Calculated properties

formula & symmetry & case & theory & result \\
\hline
SrCu$_2$SeS & Cmcm & - & DFT (r2SCAN) & average Bader charge of Sr 1.50 e; average Bader charge of Cu 0.35 e; average Bader charge of Se -0.92 e; average Bader charge of S -1.28 e \\
NbRuP(001) & Pnma & Ru termination above P & DFT (r2SCAN) & electron work function 4.11 eV \\